Simulation summary

PET-OMat-S (machine-learned potential) predicts that Ge8 Pb2 Si3 Sn1 in Cm, No. 8 has a unit cell volume of 730.5 Å³ and a number of formula units Z of 2.

hybrid DFT (HSE06) gives Zr2PdCu3Al2 in P3m1 a cell volume (Z = 1) of 127.1 Å³ and a volume per atom of 15.89 Å³.

RPBE predicts that Ta1 Zr1 in Cmmm, No. 65 has a unit cell volume of 82.43 Å³, a number of formula units Z of 2 and a volume per atom of 20.61 Å³.

DFT-PBEsol predicts that Nb2O5 in I4/mmm has a cell volume of 262.3 Å³ and a number of atoms in the cell of 14.

DFT (r2SCAN) gives Be1 Cu2 Zn1 in P4/mmm, No. 123 a volume of the unit cell of 87.92 Å³ and a number of atoms in the cell of 8.

BLYP predicts that bcc Fe in Im-3m has a unit cell volume of 23.72 Å³ and a number of atoms in the cell of 2.

DFT (r2SCAN) gives Al2 Co4 Nb1 Ti1 in R-3m, No. 166 a volume of the conventional unit cell (hexagonal axes, Z = 3) of 303.8 Å³ and a volume per atom of 12.66 Å³.

DFT-PBEsol gives Mg2 S1 Se1 Te1 Zn1 in C2, No. 5 a volume of the conventional unit cell (24 atoms) of 613.7 Å³.

r²SCAN+U gives CeHf2O6 in I4/mmm a unit-cell volume of 209.2 Å³ and a number of atoms in the cell of 18.

DFT (r2SCAN) predicts that Co1 Mo1 in R-3m, No. 166 (remark: not the ground state; doubtful) has a unit cell volume (hexagonal axes, Z = 3) of 81.22 Å³.

DFT (r2SCAN) predicts that Al1 Cu6 in R-3, No. 148 has a unit cell volume (hexagonal axes) of 249.9 Å³, a number of atoms in the cell of 21 and a volume per atom of 11.90 Å³.

DFT-PBEsol predicts that B2Si3GeP2 in C2 has a cell volume V of 247.5 Å³ and a number of formula units Z of 2.

optB86b-vdW gives Nb3CN2 in Amm2 a unit cell volume of 142.6 Å³ and a number of atoms in the cell of 12.

DFT (r2SCAN) gives PdAs3 in Im-3 a unit cell volume (32 atoms) of 657.3 Å³ and a volume per atom of 20.54 Å³.

r²SCAN+D3(BJ)-ATM predicts that ordered AuI0.5Br0.5 in I41md, No. 109 has a volume of the conventional unit cell (16 atoms) of 504.8 Å³.

SevenNet-l3i5 (machine-learned potential) gives Ca3 Cu1 N2 O1 in P4/mmm, No. 123 a unit cell volume (Z = 1) of 107.7 Å³.

DFT (LDA) gives In1 K1 S3 in Cmc21, No. 36 a cell volume V (Z = 4) of 463.6 Å³.

PET-OMat-S (machine-learned potential) predicts that Ni1 Pt1 Ti2 in P21/m, No. 11 has a volume of the conventional unit cell of 116.8 Å³ and a number of atoms in the cell of 8.

DFT-PBE gives ScCo3P2 in P6/mmm a unit cell volume of 74.59 Å³ and a number of atoms in the cell of 6.

DFT (r2SCAN) gives Al5 Co1 O18 Te3 in Cmm2, No. 35 a volume of the unit cell of 1038 Å³ and a number of formula units Z of 4.

DFT (r2SCAN) gives Sc4Zr2Al2SiC in I4/mmm a unit cell volume of 420.0 Å³ and a number of atoms in the cell of 20.

DFT-PBEsol gives alpha-quartz germanium dioxide a unit cell volume (Z = 3) of 122.8 Å³.

HISS gives Au2 Cu2 In1 Sn1 in I4mm, No. 107 a cell volume (Z = 2) of 215.4 Å³.

DFT (r2SCAN) predicts that Ce1 N2 Na2 in P-3m1, No. 164 has a unit cell volume of 75.29 Å³ and a number of formula units Z of 1.